Computed values

Calculations on Cr2CdC [R3m] with r2SCAN yield a theoretical bandgap of 0.00 eV.